{"compound": "orthorhombic Ca2HgRh2", "space_group": "Immm", "method": "DFT (PBEsol)", "frequency of the lowest Γ-point optical mode (negative values denote imaginary frequencies) [cm^-1]": 74.08}
{"compound": "rhombohedral Ga3HfZn3", "space_group": "R-3m", "method": "PET-MAD-S 1.6 (machine-learned potential)", "frequency of the lowest Γ-point optical mode (negative values denote imaginary frequencies) [cm^-1]": 25.35}
{"compound": "orthorhombic B2Ru", "space_group": "Pmmn", "system": "-0.5% biaxial strain parallel to (100)", "method": "HISS", "frequency of the lowest Γ-point optical mode (negative values denote imaginary frequencies) [cm^-1]": 167.1}
{"compound": "rhombohedral ordered Cd0.2Zn0.8S", "space_group": "R3m", "system": "+3.6% [0001]/[11-20] shear strain", "method": "DFT (PBEsol)", "frequency of the lowest Γ-point optical mode (negative values denote imaginary frequencies) [cm^-1]": 38.15}